First-principles data

compound & symmetry & functional & volume per atom [A^3/atom] \\
\hline
ZnPt$_{4}$Sc$_{3}$ & #123 & r2SCAN & 16.8 \\
bismuth pyrotitanate (Bi$_{2}$Ti$_{2}$O$_{7}$) & #122 & PBEsol & 12.7 \\
In$_{2}$AgLiS$_{4}$ & #82 & AM05 & 23.5 \\
HoCsGeSe$_{3}$ & #11 & r2SCAN+rVV10 & 31.9 \\